DFT results

- Lu6WO12 (R-3): DFT-r2SCAN volume of the conventional unit cell (hexagonal axes) 727.9 Å³, number of atoms in the cell 57, volume per atom 12.77 Å³
- LaMnB4 (Cmmm, #65): DFT-r2SCAN volume of the unit cell 265.0 Å³, number of formula units Z 4